First-principles data

* V₃S in P4₂/nbc, dilute yttrium at the vanadium position: r2SCAN meta-GGA ΔH_sol at saturation 3.86 eV, volume change 14.9 Å³ per solute atom
* In₄Pd₂Y₅ in Pbam, Cr at infinite dilution: r2SCAN meta-GGA (remark: it replaces In) ΔH_sol at saturation 0.64 eV, volume change -1.9 Å³ per solute atom, solute magnetic moment 4.0 μB
* B13C2 in R-3m, dilute Cu solute: r2SCAN meta-GGA (remark: it replaces C) ΔH_sol at saturation 0.74 eV, volume change -0.1 Å³ per solute atom
* W5Si3-type pentavanadium trisilicide, As at infinite dilution: r2SCAN meta-GGA (remark: it replaces Si) ΔH_sol at saturation -0.15 eV, volume change 1.3 Å³ per solute atom